formula  symmetry  functional  result
monoclinic Ti3Fe3Bi7O21  #8  HSE06  maximum absolute local magnetic moment on Fe (atomic-sphere integration) 3.92 μ_B; maximum absolute local magnetic moment on O (atomic-sphere integration) 0.11 μ_B
Ca3RuN3  Cmcm  HSE06  maximum absolute local magnetic moment on Ru (atomic-sphere integration) 0.43 μ_B; maximum absolute local magnetic moment on N (atomic-sphere integration) 0.13 μ_B
tetragonal MoSn2O6  #136  HSE06  maximum absolute local magnetic moment on Mo (atomic-sphere integration) 1.11 μ_B
trigonal IrCrYO6  #163  HSE06  maximum absolute local magnetic moment on Cr (atomic-sphere integration) 2.34 μ_B; maximum absolute local magnetic moment on Ir (atomic-sphere integration) 1.15 μ_B; maximum absolute local magnetic moment on O (atomic-sphere integration) 0.17 μ_B